| crystal | symmetry | theory | remark | result |
|---|---|---|---|---|
| Co6 Dy3 Sn5 | #71 | r2SCAN | 4f moments left out | log moment slope with log volume 1.16; hydrostatic bulk modulus 102 GPa |
| MgZr3 | P4/mmm | r2SCAN | - | nearest neighbours (Mg–Mg) 3.16 Å; nearest neighbours (Zr–Zr) 3.16 Å |
| Nb2 O7 Sr3 | #139 | r2SCAN | has imaginary modes; may be too low, without LO-TO splitting | highest phonon frequency 749 cm-1 |
| Mo1 O6 W1 | #160 | r2SCAN | - | largest electrons' part of the Pockels coefficient 6.69 pm/V |